CsLaSi2O6 (P4/mmm) by SevenNet-0 (machine-learned potential) → cell volume V 109.1 Å³, number of atoms in the cell 10, volume per atom 10.91 Å³
La$_{2}$CoNiBi (No. 55) by PBE → cell volume V 476.6 Å³, number of atoms in the cell 20
Mo$_{2}$TaSi$_{3}$ (No. 38) by r2SCAN+SOC → cell volume V 175.8 Å³, number of formula units Z 2
USi$_{2}$ (No. 141) by PET-OMat (a learned potential that was trained on PBE), at its own relaxed structure and not DFT's → cell volume V 214.6 Å³, number of atoms in the cell 12
Sr$_{2}$Ti$_{6}$O$_{11}$N$_{2}$ (No. 8) by r2SCAN → cell volume V 525.0 Å³, number of atoms in the cell 42
HfNbN$_{2}$ (No. 187) by rev-vdW-DF2 → cell volume V (4 atoms) 52.18 Å³
PaPu4S5 (P-1) by r2SCAN → cell volume V 219.1 Å³, number of formula units Z 1
Ga$_{4}$Al$_{2}$P$_{3}$Sb$_{3}$ (No. 8) by MACE-MPA-0 (machine-learned potential) → cell volume V 601.8 Å³, number of formula units Z 2, volume per atom 25.08 Å³
MnP-type FeAs (No. 62) by r2SCAN → cell volume V (Z = 4) 112.1 Å³
NbTi2Ru (P4/mmm) by TM → cell volume V 63.32 Å³, number of atoms in the cell 4
calcite-type LuBO$_{3}$ by PET-OMAD-S (machine-learned potential) → cell volume V (hexagonal axes, Z = 6) 347.8 Å³, volume per atom 11.59 Å³
ZrSn$_{3}$S$_{8}$ (No. 12) by SevenNet-l3i5+D3(BJ) (machine-learned potential) → cell volume V 533.6 Å³, number of atoms in the cell 24
brannerite-type ZnV$_{2}$O$_{6}$ (No. 12) by r2SCAN → cell volume V (18 atoms) 199.4 Å³
AsSnPS$_{6}$ (No. 146) by PBEsol → cell volume V (hexagonal axes, 27 atoms) 534.7 Å³
Cs$_{3}$AlGa$_{2}$Bi$_{3}$H$_{3}$ (No. 146) by PBEsol → cell volume V (hexagonal axes) 1048 Å³, number of formula units Z 3, volume per atom 29.10 Å³
Heusler Ru$_{2}$HfSn by PBE0 → cell volume V 260.5 Å³, number of formula units Z 4
Fe3Sb2 (R-3m) by r2SCAN+rVV10 → cell volume V (hexagonal axes, Z = 6) 503.7 Å³, volume per atom 16.79 Å³
Na$_{2}$Pt$_{3}$Tl$_{2}$ (No. 191) by r2SCAN → cell volume V 132.7 Å³, number of atoms in the cell 7
TiPd$_{2}$In (No. 225) by PET-OMAD-S (machine-learned potential) → cell volume V (Z = 4) 257.7 Å³
VHTe$_{2}$ (No. 194) by r2SCAN+rVV10 → cell volume V (8 atoms) 153.0 Å³
GaAl$_{4}$InP$_{3}$Sb$_{3}$ (No. 6) by PBEsol → cell volume V (12 atoms) 302.6 Å³
ScSbF$_{6}$ (No. 44) by r2SCAN+rVV10 → cell volume V 489.3 Å³, number of formula units Z 4
ordered Ca$_{2}$SnSe$_{0.5}$S$_{3.5}$ (No. 6) by HSE06 → cell volume V 325.1 Å³, number of atoms in the cell 14, volume per atom 23.22 Å³
Li$_{4}$ICl$_{3}$ (No. 221) by PBEsol → cell volume V 152.3 Å³, number of formula units Z 1, volume per atom 19.04 Å³
TaNbN2 (Pmma) by PET-OMAD-S (machine-learned potential) → cell volume V 83.51 Å³, number of formula units Z 2
Mg$_{2}$GdCd$_{5}$ (No. 63) by PBE+U → cell volume V 754.9 Å³, number of atoms in the cell 32
In$_{2}$SeS (No. 187) by PET-OMat-S+D3(BJ) (machine-learned potential) → cell volume V 222.9 Å³, number of formula units Z 2, volume per atom 27.86 Å³
CsAuPbTe$_{2}$ (No. 67) by SevenNet-0 (machine-learned potential) → cell volume V 839.4 Å³, number of formula units Z 4
BeAl2O4 (Pnma) by MACE-MPA-0 (a learned potential that was trained on PBE), at its own relaxed structure and not DFT's → cell volume V (28 atoms) 234.9 Å³
TiSi$_{2}$O$_{6}$ (No. 15) by r2SCAN → cell volume V (Z = 4) 419.0 Å³
In$_{2}$Se$_{3}$ (No. 9) by r2SCAN → cell volume V (Z = 4) 602.0 Å³
Na2Fe2OSe2 (I4/mmm) by HSE06 → cell volume V (Z = 2) 250.3 Å³